compound & symmetry & method & result \\
\hline
MgPt4CuAl2 & R-3m & r²SCAN & lightness (L*) 76; a* value 4; b* value 4; C* (CIELAB color) 5 \\
orthorhombic ordered Hf$_{0.5}$Ti$_{0.5}$ & Cmcm, #63 & r²SCAN & d ln M/d ln V 9.25; bulk modulus −V(∂P/∂V) 109 GPa \\